DFT results

* Hf5Te4 (I4/m, #87): HSE06 calculated E_gap 0.00 eV
* Rb2Mo2O7 (Ama2, #40): HSE06 calculated E_gap 4.84 eV
* V2Mo2Al3 (R-3m, #166): HSE06 calculated E_gap 0.00 eV
* ZrV3C4 (Pm-3m, #221), keeping the ZrTa3C4 lattice: HSE06 calculated E_gap 0.00 eV
* Li2NbBr6 (R-3): r2SCAN+rVV10 calculated E_gap 0.25 eV
* Nb3V3Fe2 (C2/m, #12): GGA-PBEsol calculated E_gap 0.00 eV
* pyrite-type PtN2: HSE06 calculated E_gap 2.67 eV
* Sr0.267Ba0.733S3 (P-42_1m, #113), randomly substituted solid solution: HSE06 calculated E_gap 2.50 eV
* Ta5Ru (110) (P4/mmm, #123), film thickness 9.1 Å: rev-vdW-DF2 calculated E_gap 0.00 eV
* Ba2MgF6 (I4/mmm, #139), ε_biax = -0.75% in the (001) plane: B1WC calculated E_gap 8.56 eV
* Ce2Pt4ZnSn3 (P-4m2, #115), ε_biax = -2.25% in the (110) plane: HSE06 calculated E_gap 0.00 eV
* Zr2PdN (P63/mmc): HSE06 calculated E_gap 0.00 eV
* Rb3PaU2As6 (C2/m, #12): HSE06 calculated E_gap 1.13 eV
* OsBr2Cl2 (Cmmm, #65): HSE06 calculated E_gap 1.74 eV
* Sr2Mg3Pd2 (C2/m, #12): r²SCAN calculated E_gap 0.00 eV
* Y2CrN (R-3m), +3% biaxial strain in the (0001) plane, other dimensions held: HSE06 calculated E_gap 0.00 eV
* Na3SbSeS3 (R3c, #161): DD-r2SCANH with spin-orbit coupling calculated E_gap 3.46 eV
* full-Heusler ZrNi2Sn, keeping the NbNi2Sn lattice: LAK calculated E_gap 0.00 eV; vs observed: unstrained ZrNi2Sn (Heusler, Fm-3m): band gap 0 eV (a metal, no gap)
* Ca2SrHf2O7 (I4/mmm, #139): HSE06 calculated E_gap 5.10 eV
* MgBr2 (P-31m): HSE06 calculated E_gap 4.16 eV; vs observed: MgBr2 (P-3m1): band gap 8.2 eV
* HfTiSn2C4 (P3m1), -3% biaxial strain in the (11-20) plane: HSE06 calculated E_gap 1.78 eV
* InCrO3 (R3c, #161): HSE06 calculated E_gap 3.55 eV
* CrAg5 (Cmmm, #65): WC calculated E_gap 0.00 eV
* LiHf2VF11 (C2/m): HSE06 calculated E_gap 3.87 eV
* Tl2Cd2UO6 (C2/m, #12): HSE06 calculated E_gap 2.73 eV
* BaSrHf2O6 (R3, #146): HSE06 calculated E_gap 6.08 eV
* Fr2SrF4 (I4/mmm): HSE06 calculated E_gap 7.05 eV
* Ag4O3 (I4_1/amd, #141): HSE06 calculated E_gap 1.21 eV
* K4WO5 (P-1, #2): r²SCAN calculated E_gap 3.96 eV
* AgCu7Ir8Re8S32 (I-42m, #121): HSE06 calculated E_gap 0.97 eV
* Pb2SnS2Cl2 (C2/m): HSE06 calculated E_gap 1.75 eV
* RbCl2F (P4/mmm, #123): HSE06 calculated E_gap 4.29 eV